Calculated properties

At the r2SCAN level, foordite tin niobate (-4.5% biaxial strain in the (001) plane, other dimensions held) shows an E(ε) − E(0) of 52.89 meV atom⁻¹ and an avg. in-plane stress (+ = tension) of -15.95 GPa. At the HSE06 level, La6P2Te3Se (space group No. 12) shows a calculated band gap in the presence of spin-orbit coupling of 0.00 eV. At the r2SCAN level, Pb3Yb (space group No. 221) shows a ratio of absorption cross-section to particle volume for a small sphere suspended in water at wavelengths of 400 to 700 nm of 10 μm²/μm³ and a ratio of absorption cross-section to particle volume for a small sphere suspended in water at wavelengths of 700 to 1350 nm of 1.8 μm²/μm³. According to r2SCAN+rVV10, a-As29Te56Se15 (remark: a learned potential made the glass) has a harmonic specific heat at 500 K of 0.235 J/g·K and a harmonic specific heat at 600 K of 0.235 J/g·K. At the r2SCAN level, SnAg2MgS4 (space group No. 111) shows an a-axis length of 5.647 angstrom, a lattice parameter c of 5.971 angstrom, a theoretical density of 4.247 g cm⁻³ and a nearest-neighbor distance averaged over all atoms of 2.458 angstrom. According to r2SCAN+rVV10 and r2SCAN, Ag3InGa2Se6 (space group I-4) has a wavenumber ν̃ of the most intense IR line of 242 cm-1, an integrated IR intensity (strongest peak) of 501 km/mol, a total infrared absorption intensity of 1909 km/mol and a highest longitudinal-optic (LO) polar mode frequency of 260 cm-1. According to r2SCAN+SOC, PdIrNi6 (space group No. 123) has a spin-only magnetisation of 0.77 T. According to r2SCAN, UCuLiS4 (space group No. 44) has a formation energy per atom of -1.14 eV per atom. At the r2SCAN+rVV10 level, K4PoSe (space group No. 123) shows an E_hull of 17 meV atom⁻¹, an E_coh of 2.64 eV per atom, a theoretical density of 2.93 g cm⁻³ and an energy of formation including the spin-orbit interaction of -1.129 eV per atom. At the LC-ωPBE level, HgCaCl2 (space group No. 166) (+3.38% shear strain between [0001] and [11-20]) shows a calculated E_g of 7.62 eV. According to r2SCAN, K2EuF6 (space group Immm) (at 300 K) has a median group speed of heat-carrying modes in the direction of best heat conduction of 2.1 km s⁻¹ and a median phonon lifetime (heat-carrying modes, κ_max direction) of 3.9 ps. According to r2SCAN+rVV10, CeBa2NaSe4 (space group No. 10) has a m_e* of 0.59 mₑ. At the r2SCAN level, Ni5LaB2 (space group No. 71) shows a B quadrupolar coupling magnitude of 0.315 MHz and a highest-frequency B NQR line of 0.159 MHz. According to r2SCAN+rVV10, a film of face-centered cubic Ag(111) on stannite-type Cu2CdSnTe4(101), lattice match 3 (remark: this method failed a lab check: work of separation) has a work of separation (WoS) of 1.33 J/m^2. At the HSE06 level, Zr2TiNbGe2 (space group P-4m2) shows a near-Fermi-level density of states (DOS, window half-width ≈ 0.2 eV) of 0.414 states/eV per atom. According to HSE06, Rb2SrOs2O7 (space group I4/mmm) has a calculated E_g of 1.99 eV. According to r2SCAN, CaLaY2Fe (space group P4/mmm) has a Fermi-level density of states of 0.73 per eV per atom. According to r2SCAN, Ac3CsF10 (space group No. 225) has an E_hull of 43 meV atom⁻¹, an E_coh of 5.73 eV per atom, a theoretical density of 6.33 g cm⁻³ and an energy of formation including the spin-orbit interaction of -4.293 eV per atom. According to r2SCAN+rVV10 with HSE06 band edges, tetragonal TiAlN2(001) [rock salt (100)] on a tetragonal Ca4Sb2O(001) substrate (remark: this method failed a lab check: a barrier's change between two metals on one substrate) has an n-type barrier height of -0.12 eV and a p-type barrier height of 1.48 eV. At the r2SCAN level, Ga2Ca6O (space group No. 14) shows a G-modulus of 17.0 GPa, an E of 42.8 GPa, a Poisson's ratio ν of 0.26, a theoretical density of 2.77 g cm⁻³, an inverse volume compressibility of 28.1 GPa and a universal elastic anisotropy index of 1.1. According to r2SCAN with HSE06 band edges, a native F interstitial in barium fluorogermanate (BaGeF6) (space group No. 166) has an E_ZPL (electron capture, initial charge 0) of 5.23 eV, a relaxation energy for electron capture in charge state 0 of 2.75 eV, a PL peak position for radiative electron capture by the 0 charge state of 2.48 eV and a FWHM at 300 K of the luminescence from electron capture by a centre of charge 0 of 0.99 eV. According to r2SCAN, Ta2Nb3O12 (space group Pbcn) has an elastic constant C11 of 87.5 GPa, an elastic constant C12 of 36.5 GPa, an elastic constant C13 of 41.0 GPa, an elastic constant C22 of 130 GPa, an elastic constant C23 of 77.0 GPa and an elastic constant C33 of 128 GPa. At the r2SCAN level, Ga2RuMg3 (space group No. 71) shows a distance between the nearest ruthenium and gallium atoms of 2.52 angstrom, a distance between the nearest magnesium and ruthenium atoms of 2.73 angstrom and a distance between the nearest magnesium and gallium atoms of 2.78 angstrom. At the r2SCAN level, AuAgPd (space group No. 107) shows a R(450 nm) of 53 %, a R(550 nm) of 60 %, a R(633 nm) of 62 % and a R(650 nm) of 62 %.